Within r2SCAN, Mg2Zr7 in P-31m, no. 162 is found to have an average Bader charge of Mg of 1.24 e and an average Bader charge of Zr of -0.36 e. Ba2CoCuN2 in Pmmm, no. 47 was studied in PBEsol+DMFT, where its largest local d moment surviving at long times in the paramagnet equals 1.763 μ_B and its largest instantaneous d-shell magnetic moment equals 2.007 μ_B. MgCr4S8 in F-43m was studied in r2SCAN, where its ΔH_f equals -1.0 eV per atom. RhPt2Au in P4/mmm was studied in r2SCAN, where its magnitude of the Rh spin magnetic moment with spin-orbit coupling equals 1.02 μ_B, its magnitude of the Pt spin magnetic moment with spin-orbit coupling equals 0.32 μ_B and its net spin moment with SOC equals 1.61 μB per formula unit. Within r2SCAN, Sc5Nb2O12 in C2/m is found to have a density of 4.553 g/cc, an avg. NN distance r_NN of 2.045 Å, a unit-cell parameter a of 11.64 Å, a b of 5.621 Å, a unit-cell parameter c of 7.037 Å and a conventional unit cell angle β of 107.3 deg. C14H12N2O5 in P-1, no. 2 was studied in r²SCAN+rVV10, where its average Bader charge of C equals 0.35 e, its average Bader charge of H equals 0.23 e, its average Bader charge of O equals -1.15 e and its average Bader charge of N equals -0.97 e. SrPdTe in P-6m2, no. 187 was studied in PET-MAD-S 1.6 (machine-learned potential), where its lowest optical phonon frequency at Γ (imaginary shown as negative) equals 76.46 1/cm. MgPt6B3 in Cm, no. 8 was studied in r2SCAN, where its free-carrier plasma energy without interband screening equals 3.49 eV, its minimum Drude plasma frequency over polarization directions equals 2.66 eV, its position of the lowest plasmon resonance equals 16.89 eV, its negative of the ratio of the real to the imaginary part of the permittivity at 633 nm equals 0.20, its percentage of solar radiation absorbed by an opaque slab equals 39 % and its fraction of daylight transmitted by a 10-nm-thick film equals 22 %. Within r²SCAN+rVV10, the (100) surface of LiIn2PTe2 in I-4m2 is found to have a surface energy of 0.6 J/m^2. Ca4TiO5 in C2/m was studied in r²SCAN+U, where its density equals 3.43 g/cc and its formation energy with respect to competing phases equals 65 meV atom⁻¹. CsPO3 in Pnma was studied in r2SCAN, where its r2SCAN band gap without spin-orbit coupling equals 5.60 eV. Within r2SCAN, AgAlTe2 in I-42d, no. 122 (+1.5% (100) biaxial strain) is found to have a CBM effective mass of 0.14 m₀. Within r²SCAN+rVV10, Al(111) (Fm-3m) on a SnSe2(0001) (P-3m1) substrate is found to have a shortest distance across the interface of 2.38 Å and a dipole potential step across the interface of -1.40 eV. BiS2 in C2/m was studied in r²SCAN+rVV10, where its u_rms(Bi) along a at 298 K equals 0.118 Å, its √⟨u_b²⟩ of Bi at 298 K equals 0.120 Å, its Bi c-axis RMS displacement at 298 K equals 0.122 Å, its u_rms(S) along a at 298 K equals 0.102 Å, its √⟨u_b²⟩ of S at 298 K equals 0.115 Å and its S c-axis RMS displacement at 298 K equals 0.109 Å. Within PET-OMAD-S (machine-learned potential), Ga5P2As2Sb in R3m, no. 160 (+1% (10-10) biaxial strain) (remark: without LO-TO splitting) is found to have a highest-frequency Γ mode without LO–TO splitting of 345 1/cm. Within HSE06, a random alloy of Pt0.5Pd0.5S in P42/m is found to have a computed E_g of 1.0 eV.